## Fe3C-type Pd<sub>3</sub>Si
DFT (r2SCAN) results
plasma energy ħω_p along a: 2.5 eV
plasma energy ħω_p in the b direction: 3.1 eV
c-axis plasma frequency: 2.6 eV

## NbP in P-6m2
DFT (r2SCAN) results
unscreened plasma frequency: 2.2 eV
r.m.s. band velocity at the Fermi level: 0.40 ×10⁶ m/s
N_↑(E<sub>F</sub>) + N_↓(E<sub>F</sub>): 0.18 per eV per atom
EPC constant λ: 0.09
transport e-ph coupling strength (λ<sub>tr</sub>): 0.12
median phonon energy weighted by α_tr²F(ω)/ω: 29 meV

## Cu<sub>7</sub>Si in Fm-3m
DFT (r2SCAN) results
unscreened plasma frequency: 6.1 eV
r.m.s. band velocity at the Fermi level: 0.88 ×10⁶ m/s
logarithmic moment ω<sub>ln</sub> of the Eliashberg function: 20 meV
coupling-weighted RMS phonon energy: 24 meV
product λ⟨ω²⟩ of electron-phonon coupling strength and mean-square phonon energy: 110 meV²
phonon energy at 50% of the integrated e-ph coupling strength λ: 21 meV

## CaMg<sub>2</sub>Au in Cmcm
PBEsol + spin-orbit coupling results
plasma energy ħω_p along a: 4.8 eV
plasma energy ħω_p in the b direction: 3.5 eV
c-axis plasma frequency: 4.1 eV

## Pt<sub>5</sub>TlSi in P4/mmm
PBEsol + spin-orbit coupling results
plasma energy ħω_p along a: 4.2 eV
c-axis plasma frequency: 3.2 eV

## Y<sub>4</sub>GaGe<sub>3</sub> in Pmm2
DFT (r2SCAN) results
plasma energy ħω_p along a: 5.2 eV
plasma energy ħω_p in the b direction: 1.9 eV
c-axis plasma frequency: 2.6 eV

## LaNi<sub>2</sub>P<sub>2</sub> in I4/mmm
DFT (r2SCAN) results
unscreened plasma frequency: 4.5 eV
r.m.s. band velocity at the Fermi level: 0.45 ×10⁶ m/s
N_↑(E<sub>F</sub>) + N_↓(E<sub>F</sub>): 0.61 per eV per atom
EPC constant λ: 0.74
transport e-ph coupling strength (λ<sub>tr</sub>): 0.74
median phonon energy weighted by α_tr²F(ω)/ω: 13 meV

## Nb<sub>7</sub>Ru<sub>6</sub>B<sub>8</sub> in P6/m
DFT (r2SCAN) results
unscreened plasma frequency: 2.6 eV
r.m.s. band velocity at the Fermi level: 0.26 ×10⁶ m/s
logarithmic moment ω<sub>ln</sub> of the Eliashberg function: 30 meV
coupling-weighted RMS phonon energy: 40 meV
product λ⟨ω²⟩ of electron-phonon coupling strength and mean-square phonon energy: 840 meV²
phonon energy at 50% of the integrated e-ph coupling strength λ: 26 meV

## skutterudite nickel triphosphide
DFT (r2SCAN) results
unscreened plasma frequency: 2.7 eV
r.m.s. band velocity at the Fermi level: 0.29 ×10⁶ m/s
N_↑(E<sub>F</sub>) + N_↓(E<sub>F</sub>): 0.50 per eV per atom
EPC constant λ: 0.57
transport e-ph coupling strength (λ<sub>tr</sub>): 0.56
median phonon energy weighted by α_tr²F(ω)/ω: 39 meV

## platinum cobalt oxide delafossite
DFT (r2SCAN) results
unscreened plasma frequency: 4.8 eV
r.m.s. band velocity at the Fermi level: 1.05 ×10⁶ m/s
N_↑(E<sub>F</sub>) + N_↓(E<sub>F</sub>): 0.08 per eV per atom
EPC constant λ: 0.07
transport e-ph coupling strength (λ<sub>tr</sub>): 0.08
median phonon energy weighted by α_tr²F(ω)/ω: 15 meV

## AuCu3-type YPd<sub>3</sub>
DFT (r2SCAN) results
unscreened plasma frequency: 4.7 eV
r.m.s. band velocity at the Fermi level: 0.74 ×10⁶ m/s
N_↑(E<sub>F</sub>) + N_↓(E<sub>F</sub>): 0.27 per eV per atom
EPC constant λ: 0.11
transport e-ph coupling strength (λ<sub>tr</sub>): 0.13
median phonon energy weighted by α_tr²F(ω)/ω: 14 meV

## Sc<sub>2</sub>NiAg in P4/mmm
DFT (r2SCAN) results
plasma energy ħω_p along a: 5.6 eV
c-axis plasma frequency: 5.5 eV